{"formula": "interface of In0.4375Al0.3125Ga0.25As with InP, pseudomorphic on InP(001)", "xc": "HSE06 with spin–orbit coupling", "electron barrier from the first layer into the second [eV]": -0.020, "hole barrier from the first layer into the second [eV]": 0.310, "computed first layer's gap [eV]": 1.094, "computed second layer's gap [eV]": 1.384}
{"formula": "Zn2Sn2AsP3", "sg": "C2", "xc": "r²SCAN", "remark": "signs depend on the cell's orientation", "piezoelectric strain coefficient (d34) [pC/N]": 0.4, "piezoelectric strain coefficient (d36) [pC/N]": 0.6}
{"formula": "Ti2Sb", "sg": "P4/nmm", "xc": "r²SCAN", "states at Fermi level with spin-orbit coupling [per eV per atom]": 0.75}
{"formula": "Mg3H4O", "sg": "P3m1", "case": "(01-13) surface", "xc": "r²SCAN", "surface energy [J/m2]": 0.6}
{"formula": "TaRhIrAl", "sg": "I-4m2, tetragonal", "xc": "r²SCAN", "colour CIELAB (L*)": 76, "colour CIELAB (a*)": 1, "colour CIELAB (b*)": -2, "colour CIELAB (C*)": 2}
{"formula": "GaAl2As2Sb", "sg": "Imm2, orthorhombic", "case": "+3.6% isotropic strain within the (010) plane", "xc": "PBEsol+D3(BJ)", "volume [Å³/atom]": 26}
{"formula": "Ag2USe3", "sg": "P21/m, monoclinic", "xc": "r2SCAN+rVV10", "volume [Å³/atom]": 24}
{"formula": "proustite (silver orthothioarsenite)", "xc": "r²SCAN", "field gradient Vzz (Ag) [×10²¹ V/m²]": -15.2, "field gradient's asymmetry (Ag)": 0.67, "field gradient Vzz (As) [×10²¹ V/m²]": -17.1, "field gradient's asymmetry (As)": 0.00, "quadrupole coupling size (As) [MHz]": 128, "highest NQR line (As) [MHz]": 64.1}
{"formula": "WFeB", "sg": "P-62m, hexagonal", "xc": "r²SCAN", "mean Bader charge (W) [e]": 0.88, "mean Bader charge (Fe) [e]": 0.12, "mean Bader charge (B) [e]": -1.00}
{"formula": "α-Ta2C", "sg": "P-3m1", "xc": "r²SCAN", "colour CIELAB (L*)": 76, "colour CIELAB (a*)": 0.00, "colour CIELAB (b*)": 3, "colour CIELAB (C*)": 3}
{"formula": "Zr2AuAl2", "sg": "P4/mbm, tetragonal", "xc": "r²SCAN", "nearest neighbours (Au–Al) [Å]": 2.56, "nearest neighbours (Zr–Al) [Å]": 2.85}
{"formula": "kesterite CZGeS", "case": "+2% isotropic strain within the (100) plane", "xc": "PET-OMAD-S+D3(BJ) (machine-learned potential)", "remark": "without LO-TO splitting", "top optical phonon [cm-1]": 370}
{"formula": "NiAs-type titanium monoarsenide", "sg": "P63/mmc, hexagonal", "case": "(10-11) surface, terminated by half a plane of Ti, with As beneath", "xc": "r²SCAN", "work function [eV]": 3.2}
{"formula": "TeSe2", "sg": "P-3m1, trigonal", "xc": "mTASK", "computed band gap [eV]": 0.3}
{"formula": "ZnMnAl4Se8", "sg": "C2", "xc": "r²SCAN", "isochoric specific heat at 298 K [J/(g K)]": 0.370}
{"formula": "LaGdUO6", "sg": "P-3m1", "xc": "r²SCAN", "largest atomic moment [μB]": 6.87, "magnetisation [T]": 0.00, "lead of parallel spins over the best other order [meV per magnetic atom]": -1}